Simulation summary

Formula & Symmetry & Method & Remark & Total magnetic moment [μB/formula unit] \\
\hline
Sn$_{4}$CaLi$_{2}$ & I4/mmm & r²SCAN & - & 0.00 \\
K3Er2Sb3 & Cmcm & r²SCAN & 4f moments left out & 0.00 \\
Sc2Au & Pnma & DFT-LDA & - & 0.00 \\
Bi2RhTe3Cl3 & P31m & r2SCAN+rVV10 & - & 0.00 \\
Y2W2O7 & I41/a & r2SCAN+U & - & 4.00 \\
CoMoHf$_{2}$ & P4/mmm & r²SCAN & - & 0.00 \\
Zn$_{4}$Pd$_{4}$Ti$_{3}$ & C2/m & r²SCAN & - & 0.00 \\
RuLaNaH$_{6}$ & F-43m & GGA-PBE & - & 0.00 \\
SnOs$_{4}$Hf$_{3}$ & Im-3m & r²SCAN & - & 0.00 \\
BaCuAuO4 & C2/m & HSE06+D3 & - & 0.00 \\
chalcopyrite CdSiAs$_{2}$ & - & HSE06+D3 & - & 0.00 \\
NbTiYO$_{6}$ & P2$_{1}$/c & r²SCAN & - & 0.00 \\
Sb2Se3 & P-3m1 & r2SCAN+rVV10 & - & 0.00 \\
NiCaN & P4/mmm & GGA-PBEsol & - & 0.00 \\
CoFeO(PO4) & Pnma & r2SCAN+U & - & 0.00 \\
Co$_{8}$Ca$_{3}$K$_{2}$Ge$_{8}$ & I4/mmm & r2SCAN+rVV10 & the magnetic order is undecided & 0.00 \\
SnTiTe & P4/nmm & r2SCAN+rVV10 & - & 0.00 \\
AlGa$_{2}$Co & Cmcm & r²SCAN & - & 0.00 \\
Ba2FeNi3P8 & P-4m2 & HLE17 & another spin order may be lower & 2.18 \\
Li2CaPuCl8 & P-1 & r2SCAN+U & - & 4.00 \\
Al$_{16}$Rh$_{7}$Ti$_{6}$ & Fm-3m & r²SCAN & - & 0.69 \\
Rh$_{4}$Ni$_{3}$Ge & I4/mmm & r²SCAN & - & 5.47 \\
LuLi$_{3}$P$_{2}$ & P-3m1 & r2SCAN+rVV10 & - & 0.00 \\
BaAg$_{2}$SiSe$_{4}$ & I222 & r²SCAN & - & 0.00 \\
Ca3MnC4 & C2/m & PBEsol+SOC & another spin order may be lower & 2.03 \\
WVKO$_{6}$ & Cc & HSEsol & - & 0.00 \\
breithauptite (NiSb) & - & r²SCAN & - & 0.00 \\
M-fergusonite NbLuO$_{4}$ & - & r²SCAN & - & 0.00 \\
Cu$_{2}$GeSe$_{3}$ & Pm & GGA-PBE & - & 0.00 \\
hexagonal CdTe & - & r2SCAN+rVV10 & - & 0.00 \\
Ti8C2N5 & Immm & r²SCAN & - & 0.00 \\
ZnMg$_{15}$C$_{8}$ & F-43m & r2SCANh & - & 0.00 \\